Calculated properties

crystal	space group	system	functional	remark	result	experiment
hexagonal Ho6IrAu2	P-62m	-	r2SCAN meta-GGA	-	density 11.64 g/cm³; energy above competing phases 39 meV/atom; states at Fermi level 0.87 per eV per atom	-
monoclinic Pb2CdO2I2	C2/m	-	HSE06 hybrid DFT	-	calculated band gap 3.03 eV	-
hexagonal Au2AgSn	P-6m2	-	r2SCAN meta-GGA	-	lowest optical phonon at the zone centre (negative if imaginary) 71.65 cm⁻¹	-
tetragonal chromium monoxide (CrO)	P42/mmc	double counting: following, kelvin: 600	PBEsol+DMFT at 600 K	-	magnetic ions' share of the states at the poorer edge of the gap by DMFT, taken as 0 if there is no gap or a wide band sets it 65 %; mean lasting moment of the Cr atoms by DMFT 3.8 μB	-
triclinic K6Ni5Mn6O23	P-1	-	r2SCAN+U	the magnetic order is undecided	largest atomic moment 2.63 μB	-
orthorhombic WTiO4	Imm2	(100) facet, thickness t = 8.0 Å	DFT (PBE)	-	largest spin moment on one atom 0.762 μB	-
orthorhombic SrCa3O4	Cmmm	-	HSE06 hybrid DFT	-	calculated least direct gap 5.09 eV	-
monoclinic sodium hydrogen sulfide (NaHS)	P21/m	-	r2SCAN+rVV10	-	formation energy -0.82 eV per atom	NaHS (R-3m): formation enthalpy = -236.4 kJ/mol (298 K)
orthorhombic Te2MoO9	Cmmm	-	PET-OMAD-S (machine-learned potential)	-	highest zone-centre vibration of the computed cell 844.0 cm⁻¹	-
trigonal copper indium diselenide (CuInSe2)	P3m1	spin-paired calculation	r2SCAN meta-GGA	-	density 6.26 g/cm³; cohesive energy 3.29 eV/atom; states at Fermi level 0.051 per eV per atom	CuInSe2 (I-42d): cohesive energy = 3.239 eV per atom (heat of atomization); CuInSe2 (chalcopyrite, I-42d): density = 5.77 g/cm³
tetragonal lithium nitridotungstate (Li6WN4)	P42/nmc	-	r2SCAN meta-GGA	-	lattice thermal conductivity in its best direction at 300 K by the Boltzmann equation in r2SCAN 9.35 W/(m K); free path beyond which half of the heat is carried at 300 K by the Boltzmann equation in r2SCAN 56.7 nm; mean lattice thermal conductivity with one isotope of each element at 300 K by the Boltzmann equation in r2SCAN 9.51 W/(m K); share of the heat-carrying phonons' scattering that is by four-phonon collisions at 300 K by the Boltzmann equation in r2SCAN 4 %	-
trigonal Na8Ga26N25	P3m1	-	r2SCAN meta-GGA	-	volume 13.8 Å³ per atom	-
VWN	P4/nmm	-	DFT (PBEsol)	without LO-TO splitting	highest zone-center phonon frequency 570 cm⁻¹	-
tetragonal Pb2HfSnO6	P4/mmm	-	DFT (PBEsol)	-	hole mass (harmonic mean over directions) 1.661 m_e	-
cubic W3Tc	Fm-3m	(110) facet	r2SCAN meta-GGA	-	work function 4.88 eV	-
PbCO3	P213	-	r2SCAN meta-GGA	-	formation energy -1.44 eV per atom	PbCO3 (cerussite, Pnma): formation enthalpy = -700 kJ/mol (298 K)